At the r2SCAN level, CaAg2O4 (I41/a) shows a stiffness coefficient c11 of 165 GPa, a stiffness coefficient c12 of 64.5 GPa, a stiffness coefficient c13 of 76.7 GPa, a stiffness coefficient c33 of 261 GPa, a stiffness coefficient c44 of 48.8 GPa and a stiffness coefficient c66 of 40.0 GPa. According to r2SCAN+U+rVV10, C5H11MnNO6 (Cc) has a stiffness coefficient c44 of 13.8 GPa, a stiffness coefficient c55 of 12.9 GPa, a stiffness coefficient c66 of 9.7 GPa, a stiffness coefficient c15 of 5.8 GPa, a stiffness coefficient c25 of -5.1 GPa and a stiffness coefficient c35 of -3.0 GPa. At the r2SCAN+U level, MgV4O10 (P-1) shows a stiffness coefficient c45 of 3.7 GPa, a stiffness coefficient c46 of 6.0 GPa and a stiffness coefficient c56 of 7.2 GPa. According to r2SCAN+rVV10, CF4 (C2/c) has a stiffness coefficient c44 of 4.1 GPa, a stiffness coefficient c55 of 4.0 GPa, a stiffness coefficient c66 of 6.3 GPa, a stiffness coefficient c15 of 2.1 GPa, a stiffness coefficient c25 of -1.9 GPa and a stiffness coefficient c35 of -1.8 GPa. According to r2SCAN, MnRu5Ga4 (P4/mmm) has a stiffness coefficient c11 of 334 GPa, a stiffness coefficient c12 of 166 GPa, a stiffness coefficient c13 of 166 GPa, a stiffness coefficient c33 of 337 GPa, a stiffness coefficient c44 of 132 GPa and a stiffness coefficient c66 of 136 GPa. According to r2SCAN, Ca3Mn3N5 (P-1) has a stiffness coefficient c45 of 2.9 GPa, a stiffness coefficient c46 of -10.5 GPa and a stiffness coefficient c56 of -5.7 GPa. According to r2SCAN, SrNi2P4 (Fddd) has a stiffness coefficient c44 of 49.9 GPa, a stiffness coefficient c55 of 66.0 GPa and a stiffness coefficient c66 of 42.9 GPa. At the r2SCAN level, PbP7 (P21/c) shows a stiffness coefficient c11 of 150 GPa, a stiffness coefficient c12 of 7.8 GPa, a stiffness coefficient c13 of 10.4 GPa, a stiffness coefficient c22 of 54.1 GPa, a stiffness coefficient c23 of 16.1 GPa and a stiffness coefficient c33 of 55.1 GPa. At the r2SCAN level, AgGa(SO4)2 (C2/m) shows a stiffness coefficient c44 of 25.4 GPa, a stiffness coefficient c55 of 17.4 GPa, a stiffness coefficient c66 of 39.4 GPa, a stiffness coefficient c15 of -16.9 GPa, a stiffness coefficient c25 of -14.1 GPa and a stiffness coefficient c35 of -18.8 GPa. According to r2SCAN+rVV10, C9H16N2O3 (P-1) has a stiffness coefficient c24 of -0.6 GPa, a stiffness coefficient c25 of -1.2 GPa, a stiffness coefficient c26 of -1.1 GPa, a stiffness coefficient c34 of -1.3 GPa, a stiffness coefficient c35 of 3.2 GPa and a stiffness coefficient c36 of -3.0 GPa. According to r2SCAN, La8Ir4In (C2/m) has a stiffness coefficient c46 of 1.0 GPa. According to r2SCAN+rVV10, RhTe2S6 (C2/m) has a stiffness coefficient c44 of 15.1 GPa, a stiffness coefficient c55 of 9.3 GPa, a stiffness coefficient c66 of 7.2 GPa, a stiffness coefficient c15 of -0.5 GPa, a stiffness coefficient c25 of 0.6 GPa and a stiffness coefficient c35 of 7.8 GPa. According to r2SCAN, Mg3SeS2 (Cc) has a stiffness coefficient c44 of 17.3 GPa, a stiffness coefficient c55 of 17.2 GPa, a stiffness coefficient c66 of 23.6 GPa, a stiffness coefficient c15 of 9.1 GPa, a stiffness coefficient c25 of -8.9 GPa and a stiffness coefficient c35 of 0.0 GPa. At the r2SCAN level, Mo2Ga4Al3 (C2/m) shows a stiffness coefficient c44 of 61.3 GPa, a stiffness coefficient c55 of 67.1 GPa, a stiffness coefficient c66 of 85.4 GPa, a stiffness coefficient c15 of -5.6 GPa, a stiffness coefficient c25 of 4.5 GPa and a stiffness coefficient c35 of 11.2 GPa. At the r2SCAN level, K2ThMo3O12 (C2/c) shows a stiffness coefficient c46 of -2.1 GPa. According to r2SCAN+rVV10, TiP2Se6 (R3) has a stiffness coefficient c15 of 2.5 GPa.